DFT results

GaGe2P (I-42d) (carriers: electrons) was studied in HSE06, where its electron mass in HSE06, in the lightest direction equals 0.18 mₑ, its electron mass in HSE06, in the heaviest direction equals 0.24 mₑ, its assured density-of-states mass of the electrons in HSE06 equals 0.49 mₑ, its complexity factor of the electrons in HSE06 equals 3.6, its assured complexity factor of the electrons in HSE06 equals 3.6 and its least vertical distance from the electrons' band to the next, near its edge, in HSE06 equals 0.01 eV.